Calculated properties

## In2Ga3P4As [Cm]
DFT-r2SCAN results
unit-cell volume: 456.1 Å³
number of atoms in the cell: 20

## CsLi2CeCl6 [R-3]
DFT-PBEsol results
conventional cell volume (hexagonal axes): 939.9 Å³
number of formula units Z: 3
volume per atom: 31.33 Å³

## KSmF4 (potassium samarium fluoride) [Pnma, orthorhombic]
DFT-r2SCAN results
unit cell volume: 349.2 Å³
number of formula units Z: 4
volume per atom: 14.55 Å³

## Rh-Zn-Sn compound Rh2ZnSn4 [R-3m, rhombohedral]
PET-OMat-S (machine-learned potential) results
unit cell volume (hexagonal axes): 453.4 Å³
number of atoms in the cell: 21

## AgMnF3 (silver manganese fluoride) [Pm-3m, cubic]
PET-OMat-S (machine-learned potential) results
unit cell volume (Z = 1): 74.04 Å³
volume per atom: 14.81 Å³

## Cs2RbIrCl6 (cesium rubidium iridium chloride) [Fm-3m, cubic]
DFT-PBEsol results
unit cell volume (40 atoms): 1231 Å³
volume per atom: 30.77 Å³

## SrCa2Pt7B2 (strontium calcium platinum boride) [R-3m, rhombohedral]
DFT-r2SCAN results
conventional cell volume (hexagonal axes, 36 atoms): 604.4 Å³

## ordered Mg0.75Zn0.25O [P4/mmm, tetragonal]
DFT-PBEsol results
unit cell volume (8 atoms): 75.60 Å³
volume per atom: 9.450 Å³

## NiRuF6 (nickel ruthenium fluoride) [R-3, rhombohedral]
r2SCAN+rVV10 results
volume of the unit cell (hexagonal axes, 24 atoms): 277.9 Å³

## ordered Hg0.25Zn0.75S0.75Se0.25 [P3m1, trigonal]
DFT-PBEsol results
conventional cell volume (8 atoms): 172.0 Å³

## Pt-Cu compound PtCu3 [Pm-3m, cubic]
DFT (LDA) results
conventional cell volume (Z = 1): 47.65 Å³
volume per atom: 11.91 Å³

## HgPSe3 [P-31m, trigonal]
r2SCAN+rVV10 results
conventional cell volume (Z = 2): 255.1 Å³